Mg2Hg2STe3 (P3m1) was studied in r²SCAN, where its calculated band gap equals 0.00 eV.
Within TDDFT on the F centre (PBE0, in an embedded cluster), Li₈Te₃S (I4/mmm) is found to have a mean energy of the F centre's absorption band by TDDFT of 2.32 eV, a photon energy of the lowest part of the F centre's band by TDDFT of 2.10 eV and a splitting of the F centre's band by TDDFT of 0.65 eV.
Ti4AlC2Bi (P-6m2) was studied in r²SCAN, where its states at Fermi level with spin-orbit coupling equals 0.39 per eV per atom.
Experiment gives Ca3N2 (α, anti-bixbyite, Ia-3) a band gap of 1.55 eV. Within GW (G₀W₀@r²SCAN), beta-Ca₃N₂ is found to have a calculated least direct gap of 1.94 eV, a quasiparticle weight at valence top of 0.71 and a quasiparticle weight at conduction bottom of 0.77.